Calculated properties

Calculations on Ga on In's site next to a vacancy of In in bixbyite In2O3 (Ia-3) with HSE06 (remark: the host may rearrange around Ga_In–v_In(+1); the host may rearrange around v_In(+1)) yield a binding energy Eb for Ga_In^{0} + v_In^{+} → (Ga_In–v_In)^{+} (positive = bound) of 0.42 eV.
Calculations on Ni3RhCu2 (C2/c) with r²SCAN with spin–orbit coupling yield a spin magnetisation of 0.40 T.
With r2SCAN, we obtain for MgTiIrGa (F-43m) a Frohlich coupling strength for holes of 0.468, an E_bind of the hole polaron of 13 meV, a h⁺ polaron eff. mass of 0.91 m_e and an average LO phonon energy of 27 meV.
With r²SCAN+D3(BJ), we obtain for a free-standing 2D crystal of HgSe2Sn (two monolayers in the same orientation, selenium above selenium) an interlayer binding energy of the bilayer of 0.177 J/m2.
With r2SCAN, we obtain for a neutral Zn vacancy in Ca2ZnN2 (I4/mmm) (Zn-rich) an energy of formation with atoms fixed at their unrelaxed positions of 4.05 eV and a total magnetic moment change ΔM of 2 μB.
With r2SCAN, we obtain for the 119Sn Mössbauer resonance in monoclinic Ag4Sn2Sr3 (#12) a δIS (Sn, rel. to CaSnO3 or SnO2) of 1.99 mm/s, a quadrupole splitting ΔEQ of Sn of -1.12 mm/s, a Sn-site Vzz of 13.1 ×10²¹ V/m² and a η of the EFG at Sn of 0.39.
Calculations on monoclinic CaCl8Fe2 (#15) with HSE06 yield a calculated band gap Eg of 3.6 eV.
With r²SCAN shifted to the HSE06 gap, we obtain for Na2Hg2OsO6 (C2/m) a static refractive index n(0) of 2.19, a clamped-ion dielectric permittivity ε(∞) of 4.81, a real refractive index (589 nm) of 2.37, a long-wavelength birefringence of 0.468, a birefringence at 589 nm of 0.637 and a photon energy hν at the 1 per micron onset of direct absorption of 2.27 eV.
Calculations on Zn substituting for W in BaWO4 (C2/c) (1 in 4) with PBEsol yield a substitutional energy of 12.2 eV.
With r2SCAN, we obtain for K2NiF4-type CoO4Sr2 a density of 5.54 g/cm³, an energy above the convex hull of competing phases of 18 meV atom⁻¹, a cohesion energy of 5.11 eV per atom and a density of states at the Fermi level of 0.29 per eV per atom.
Calculations on demicheleite-(I) (BiIS) (#62) with HSE06 yield a calculated band gap Eg of 2.5 eV. In the lab, it shows an optical gap of 1.64 eV (optical absorption).
Calculations on non-crystalline Al0.48Hf0.26Mg0.21Si0.05O0.727N0.549 with r2SCAN (remark: a learned potential made the glass) yield a dielectric constant κ (static) of 12.711.